Compound & Symmetry & Functional & Result \\
\hline
spinel Co$_2$CuSe$_4$ & Fd-3m, #227 & r2SCAN & field gradient Vzz (Cu) 0.00 ×10²¹ V/m²; field gradient Vzz (Co) -2.15 ×10²¹ V/m²; field gradient's asymmetry (Co) 0.00; quadrupole coupling size (Co) 21.8 MHz; highest NQR line (Co) 4.67 MHz; field gradient Vzz (Se) 1.07 ×10²¹ V/m² \\
Sc$_8$P$_3$OS$_3$ & R-3m, #166 & r2SCAN & field gradient Vzz (P) -0.68 ×10²¹ V/m²; field gradient's asymmetry (P) 0.38; field gradient Vzz (O) 0.50 ×10²¹ V/m²; field gradient's asymmetry (O) 0.00; quadrupole coupling size (O) 0.310 MHz; highest NQR line (O) 0.093 MHz \\
PdSc$_2$Si$_3$ & P6/mmm, #191 & r2SCAN & field gradient Vzz (Pd) 3.83 ×10²¹ V/m²; field gradient's asymmetry (Pd) 0.00; quadrupole coupling size (Pd) 61.1 MHz; highest NQR line (Pd) 18.3 MHz; field gradient Vzz (Si) -1.62 ×10²¹ V/m²; field gradient's asymmetry (Si) 0.06 \\
CuSbTe & Pnma & r2SCAN+rVV10 & field gradient Vzz (Cu) 3.50 ×10²¹ V/m²; field gradient's asymmetry (Cu) 0.56; quadrupole coupling size (Cu) 18.6 MHz; highest NQR line (Cu) 9.79 MHz; field gradient Vzz (Sb) -20.9 ×10²¹ V/m²; field gradient's asymmetry (Sb) 0.43 \\
ScMn$_2$Ba$_3$O$_9$ & P6$_3$/mmc, #194 & r2SCAN+U & field gradient Vzz (Sc) 0.81 ×10²¹ V/m²; field gradient's asymmetry (Sc) 0.00 \\
MgRh5Zn4 & P4/mmm & r2SCAN & field gradient Vzz (Mg) 0.14 ×10²¹ V/m²; field gradient's asymmetry (Mg) 0.00; quadrupole coupling size (Mg) 0.687 MHz; highest NQR line (Mg) 0.206 MHz \\
SrPtZn4 & P-6m2 & r2SCAN & field gradient Vzz (Sr) 8.12 ×10²¹ V/m²; field gradient's asymmetry (Sr) 0.00; quadrupole coupling size (Sr) 59.9 MHz; highest NQR line (Sr) 9.98 MHz \\
RhCdCsBr$_6$ & P312, #149 & r2SCAN+rVV10 & field gradient Vzz (Cs) -6.94 ×10²¹ V/m²; field gradient's asymmetry (Cs) 0.00; quadrupole coupling size (Cs) 0.576 MHz; highest NQR line (Cs) 0.123 MHz; field gradient Vzz (Cd) 2.52 ×10²¹ V/m²; field gradient's asymmetry (Cd) 0.00 \\
Rh$_3$MgSc$_2$ & P-3m1, #164 & r2SCAN & field gradient Vzz (Mg) -0.03 ×10²¹ V/m² \\
VKRb$_2$Cl$_6$ & C2/m, #12 & r2SCAN+U+rVV10 & field gradient Vzz (Rb) -1.48 ×10²¹ V/m²; field gradient's asymmetry (Rb) 0.98; quadrupole coupling size (Rb) 4.76 MHz; highest NQR line (Rb) 2.74 MHz; field gradient Vzz (K) -0.78 ×10²¹ V/m²; field gradient's asymmetry (K) 0.52 \\
W$_4$TiB$_6$ & Cmmm, #65 & r2SCAN & field gradient Vzz (Ti) 0.50 ×10²¹ V/m²; field gradient's asymmetry (Ti) 0.22; quadrupole coupling size (Ti) 3.01 MHz; highest NQR line (Ti) 0.643 MHz \\
RbTe$_3$O$_6$F & R-3, #148 & r2SCAN & field gradient Vzz (Rb) -1.49 ×10²¹ V/m²; field gradient's asymmetry (Rb) 0.00; quadrupole coupling size (Rb) 4.80 MHz; highest NQR line (Rb) 2.40 MHz; field gradient Vzz (Te) -53.2 ×10²¹ V/m²; field gradient's asymmetry (Te) 0.13 \\
La4Ni2Ag5 & P2/m & r2SCAN & field gradient Vzz (Ni) 6.22 ×10²¹ V/m²; field gradient's asymmetry (Ni) 0.46; quadrupole coupling size (Ni) 24.4 MHz; highest NQR line (Ni) 12.6 MHz \\
Sn$_2$Hf$_2$Y$_2$N & I4/mmm, #139 & r2SCAN & field gradient Vzz (Sn) -2.56 ×10²¹ V/m²; field gradient's asymmetry (Sn) 0.00; field gradient Vzz (N) 3.29 ×10²¹ V/m²; field gradient's asymmetry (N) 0.00; quadrupole coupling size (N) 1.62 MHz; highest NQR line (N) 1.22 MHz \\
Sr2CoPdN & P4/mmm & r2SCAN & field gradient Vzz (Sr) -10.7 ×10²¹ V/m²; field gradient's asymmetry (Sr) 0.67; quadrupole coupling size (Sr) 78.6 MHz; highest NQR line (Sr) 12.6 MHz; field gradient Vzz (Co) 0.06 ×10²¹ V/m²; field gradient's asymmetry (Co) 0.69 \\
calcite-type scandium orthoborate & - & r2SCAN & field gradient Vzz (Sc) -1.90 ×10²¹ V/m²; field gradient's asymmetry (Sc) 0.00; quadrupole coupling size (Sc) 10.1 MHz; highest NQR line (Sc) 2.17 MHz; field gradient Vzz (B) 2.77 ×10²¹ V/m²; field gradient's asymmetry (B) 0.00 \\